compound  symmetry  functional  result
PtSnS  P213  r²SCAN  volume of the conventional unit cell (Z = 4) 234.1 Å³
Ruddlesden–Popper Nd2Ti2O5S2  -  r2SCAN+rVV10  volume of the conventional unit cell (22 atoms) 342.1 Å³
lanthanum gallium aluminum oxide LaGa3Al4O12  Cm  r²SCAN  volume of the conventional unit cell (40 atoms) 460.0 Å³
strontium platinum silicide SrPt3Si2  P6/mmm  GGA-PBEsol  volume of the conventional unit cell (6 atoms) 103.8 Å³; volume per atom 17.29 Å³
zinc tantalum nitride ZnTaN2  I41/amd  r²SCAN  volume of the conventional unit cell 165.1 Å³; number of formula units Z 4
intermetallic Y4Al  I4/m  r²SCAN  volume of the conventional unit cell 299.3 Å³; number of formula units Z 2
LiH4AsCO3  P21/c  HSE06+D3  volume of the conventional unit cell (40 atoms) 416.4 Å³; volume per atom 10.41 Å³
VW3Se6Te2  Pm  PBE+D3(BJ)  volume of the conventional unit cell (12 atoms) 249.6 Å³; volume per atom 20.80 Å³
C40 CrSi2  P6222  DFT-LDA  volume of the conventional unit cell 101.4 Å³; number of formula units Z 3
Zn3Se2Te  P-3m1  GGA-PBEsol  volume of the conventional unit cell (6 atoms) 118.5 Å³; volume per atom 19.75 Å³
RbAlP  C2/m  GGA-PBEsol  volume of the conventional unit cell (Z = 4) 302.4 Å³
strontium palladium phosphide SrPd2P4  I4/mmm  GGA-PBEsol  volume of the conventional unit cell (14 atoms) 265.5 Å³